DFT results

r²SCAN gives Sc₄Ra₃O₉ (space group R3̄m, rhombohedral) a valence-band separation Ev1 − Ev2 of 0.00 eV.
r2SCAN+rVV10 predicts that In₂BaBr₆ (space group R3, rhombohedral) has a valence-band separation Ev1 − Ev2 of 0.98 eV.
r²SCAN gives ZnNa₂SiS₄ (space group I4̄, tetragonal) a valence-band separation Ev1 − Ev2 of 0.16 eV.
r²SCAN predicts that AgSrP (space group I4₁md, tetragonal) has a valence-band separation Ev1 − Ev2 of 0.53 eV.
r2SCAN+rVV10 predicts that Cs3Na3CdBr8 (space group R-3m) has a valence-band separation Ev1 − Ev2 of 0.00 eV.
r2SCAN+rVV10 predicts that C₁₁H₁₁Cl₄N₃OPd (space group P1̄, triclinic) has a valence-band separation Ev1 − Ev2 of 0.00 eV.
r²SCAN predicts that AgY₃SiSe₇ (space group P6₃, hexagonal) has a valence-band separation Ev1 − Ev2 of 0.00 eV.
r2SCAN+rVV10 predicts that C₃₂H₃₄N₂O₂S₂ (space group P1̄, triclinic) has a valence-band separation Ev1 − Ev2 of 0.65 eV.
r²SCAN predicts that Cd₃K₂O₄ (space group C2/c, monoclinic) has a valence-band separation Ev1 − Ev2 of 0.01 eV.
r2SCAN+rVV10 gives ThNa₂Te₃ (space group C2/m, monoclinic) a valence-band separation Ev1 − Ev2 of 0.00 eV.
r2SCAN+rVV10 predicts that Na₈OI₃Br₃ (space group R3̄m, rhombohedral) has a valence-band separation Ev1 − Ev2 of 0.01 eV.
r²SCAN gives In₃KCs₂F₁₂ (space group R3̄m, rhombohedral) a valence-band separation Ev1 − Ev2 of 0.00 eV.
r²SCAN predicts that Mg2AlO2(BO3) (space group Pbam) has a valence-band separation Ev1 − Ev2 of 0.03 eV.
r²SCAN gives SrBaF₄ (space group I4₁/amd, tetragonal) a valence-band separation Ev1 − Ev2 of 0.00 eV.
r2SCAN+rVV10 gives C₂₂H₈F₁₄N₂O₄ (space group P1̄, triclinic) a valence-band separation Ev1 − Ev2 of 0.06 eV.
r²SCAN gives SnNa₄O₃ (space group Cc, monoclinic) a valence-band separation Ev1 − Ev2 of 0.45 eV.
r²SCAN gives RhAlF₆ (space group R3̄, rhombohedral) a valence-band separation Ev1 − Ev2 of 0.01 eV.
r²SCAN predicts that PbCa₃F₂ (space group Cmcm, orthorhombic) has a valence-band separation Ev1 − Ev2 of 0.01 eV.
r²SCAN predicts that Sc₃RbO₅ (space group Pnma, orthorhombic) has a valence-band separation Ev1 − Ev2 of 0.00 eV.
r2SCAN+rVV10 predicts that C₁₁H₅AuCl₂F₅N (space group P1̄, triclinic) has a valence-band separation Ev1 − Ev2 of 0.06 eV.
r²SCAN gives NaC₂O₃N₂H₃ (space group P2₁/m, monoclinic) a valence-band separation Ev1 − Ev2 of 0.42 eV.
r2SCAN+rVV10 gives C₁₀H₁₃NO₆ (space group P1, triclinic) a valence-band separation Ev1 − Ev2 of 0.02 eV.
r²SCAN gives Ho₂TbLi₃Se₆ (space group C2/m, monoclinic) a valence-band separation Ev1 − Ev2 of 0.01 eV.
r2SCAN+rVV10 predicts that PmAgCs₂Cl₆ (space group Fm3̄m, cubic) has a valence-band separation Ev1 − Ev2 of 0.00 eV.